formula, symmetry, system, functional, remark, result
SrAgP₂O₇, "P2₁/c, monoclinic", -, r²SCAN, -, mean Bader charge on silver atoms 1.11 e; mean Bader charge on strontium atoms 1.73 e; mean Bader charge on phosphorus atoms 3.86 e; mean Bader charge on oxygen atoms -1.51 e
K₂LiBO₃, "C2, monoclinic", electrons, HSE06 with spin–orbit coupling, -, peak τ-scaled power factor σS²/τ at 300 K 3.1 ×10¹⁰ W/(m K² s); peak τ-scaled power factor σS²/τ at 600 K 8.5 ×10¹⁰ W/(m K² s); peak τ-scaled power factor σS²/τ at 900 K 15 ×10¹⁰ W/(m K² s)
Ba3Zn2Si4, C2/m, -, r²SCAN, -, resistivity–mean free path product along the worst axis 173 ×10⁻¹⁶ Ω m²
Eu5Cd2Sb5O, Cmcm, -, r2SCAN+rVV10, -, local magnetic moment on O -0.11 μB
Sn0.881Si0.119O2, P42/mnm, random alloy, HSE, -, computed bandgap 2.89 eV
LaMgON, "Pca2₁, orthorhombic", -, r²SCAN, signs depend on the cell's orientation, r13^ion 3.00 pm/V; r51^ion 2.68 pm/V; r33^ion 1.79 pm/V; r23^ion 2.50 pm/V; r42^ion 0.35 pm/V
La₁₁ScZn₁₂Si₁₂, "R32, rhombohedral", -, r²SCAN, -, modulus of rigidity 60 GPa; elastic modulus (E) 144 GPa
Tm₂Si₂O₇, "C2/m, monoclinic", -, r²SCAN, -, bulk/shear modulus ratio 2.30; longitudinal wave velocity 6.45 km/s; speed of sound (transverse waves) 3.39 km/s; Debye-averaged speed of sound 3.79 km/s; Debye temp. 485 K; minimum phonon thermal conductivity 1.4 W/m·K
Ba3Ag2Si2, C2/m, -, r²SCAN, -, average interband contribution to Im(ε) in the 800–2500 nm range 16
NiAs-type MgTe, "P6₃/mmc, hexagonal", electrons, r2SCAN with spin–orbit coupling, -, thermopower at 300 K for a doping level of 1e+18 cm⁻³ -398 μV K⁻¹; thermopower at 300 K for a doping level of 1e+19 cm⁻³ -208 μV K⁻¹; thermopower at 300 K for a doping level of 1e+20 cm⁻³ -66 μV K⁻¹
VWS₃Se, "P3m1, trigonal", -, rVV10, -, magnetic moment 0.14 μ_B/atom
YIr₂Al₄, "Pnma, orthorhombic", -, r²SCAN, -, total DOS at the Fermi energy calculated with SOC 0.50 per eV per atom; SOC-corrected cohesive energy 5.32 eV/atom
YAg₂Al, "P6₃/mmc, hexagonal", cell parameters taken from YPd₂Al, WC, -, density of electronic states g(E) within roughly 0.2 eV on either side of the Fermi level 0.595 states/eV per atom
Sr₂Mn(OH)₆, "P2₁/c, monoclinic", -, r2SCAN+U, -, average QTAIM atomic volume of Sr 16.4 Å3; average QTAIM atomic volume of Mn 10.1 Å3; average QTAIM atomic volume of O 15.4 Å3; average QTAIM atomic volume of H 2.1 Å3
Ba₄Sr₆NiPd, "Pmmm, orthorhombic", -, MACE-MPA-0 (machine-learned potential), -, "GH 7.88 GPa; Hill-averaged Young's modulus 19.99 GPa; VRH Poisson's ratio 0.268; polycrystalline longitudinal elastic wave velocity vl 2.675 km/s; speed of sound (shear waves, polycrystal) 1.507 km/s; θD^el 136.0 K"
InAl4Sb5, Imm2, +3% biaxial strain in the (001) plane, HSE, -, computed Eg^dir 1.359 eV
Ag2MnGaS4, I-4, -, r²SCAN, -, stiffness coefficient c16 -0.8 GPa
YAgIn2, I4/mmm, -, "r2SCAN, with independent particles", -, extinction coefficient k of the film at 365 nm 2.83; index of refraction of the film at 365 nm 1.63
ordered Ta₀.₅Nb₀.₅B₂, "Pmmm, orthorhombic", -, GGA-PBEsol, -, total-energy difference E − E(ordered P6/mmm) -0.259 meV/atom
Ag₂MgSiS₃Se, "Cm, monoclinic", -, MACE-MPA-0 (machine-learned potential), -, K0 52 GPa
Ba₇In₃N₂, "Cmmm, orthorhombic", -, r²SCAN, -, crystallographic density Dx 5.27 g/cm3
Zr₆O (0001), "P3̄1m, trigonal", terminated by a half layer of O over 3 Zr, r²SCAN, -, direction-averaged surface stress (tensile positive) 1.0 N/m
Cs₂Ag₂UTe₄, "C2/m, monoclinic", -, r2SCAN+rVV10, -, density-of-states mass of conduction electrons 2.9 m_0; effective DOS Nc (T = 300 K) 1.3e+20 cm^-3; CB1–CB2 separation within the CBM spin channel 0.13 eV; energy separation to the opposite-spin conduction band minimum 1.12 eV; hole mass 0.82 m_0; mdh* 0.88 m_0
Hf2NiPdCu2Ga2, P-4m2, -, r²SCAN, -, Vzz at the Hf nucleus -2.41 ×10²¹ V/m²; EFG asymmetry parameter η at the Hf site 0.92; Hf quadrupolar coupling constant CQ (absolute value) 197 MHz; highest NQR transition frequency for Hf 38.3 MHz; Vzz at the Ni nucleus 0.24 ×10²¹ V/m²; EFG asymmetry parameter η at the Ni site 0.00
Mg2SnN, P63/mmc, -, r²SCAN, -, unscreened Drude plasma frequency ħω_p 6.18 eV; minimum Drude plasma frequency over polarization directions 1.96 eV; lowest bulk plasmon energy 10.64 eV; plasmonic FOM (−Re ε/Im ε) at 633 nm 0.97; solar absorptance of an opaque sample 38 %
Nb4Mn8Sn3Ge, Pm-3m, -, r²SCAN, -, crystallographic density Dx 7.98 g/cm3; E_hull (compound itself excluded from the hull) 59 meV/atom; E_coh 4.19 eV/atom; electronic density of states at the Fermi level N(EF) 0.39 per eV per atom
Rb2Tl3AgBr6, C2/m, -, r2SCAN+rVV10, -, average QTAIM atomic volume of Rb 28.2 Å3; average QTAIM atomic volume of Tl 33.7 Å3; average QTAIM atomic volume of Ag 22.1 Å3; average QTAIM atomic volume of Br 39.1 Å3
Nb₂Se₅, "Fdd2, orthorhombic", -, r²SCAN, doubtful: this method may have relaxed the cell to another structure than the given one, volume per atom 35.6 Å^3/atom
Zn3Ta2O8, Cmce, -, r²SCAN, -, E_form -2.32 eV/atom
C₂₁H₃₄O₄SSi, "P1, triclinic", -, r2SCAN+rVV10, -, hydrogen 1s occupation number per atom 0.7; H 1s-band center vs. VBM (occupied states) -4.78 eV; silicon 3p occupation number per atom 1.6; Si 3p-band center vs. VBM (occupied states) -3.58 eV; carbon 2p occupation number per atom 3.1; C 2p-band center vs. VBM (occupied states) -3.93 eV
MnCr₂VTe₆ (112̄0), "P3̄1c, trigonal", -, r²SCAN, -, E_vac − EF 5.25 eV
SrAg₃Zn₂, "Cmcm, orthorhombic", -, r²SCAN, -, stiffness coefficient c44 24.9 GPa; stiffness coefficient c55 21.4 GPa; stiffness coefficient c66 10.5 GPa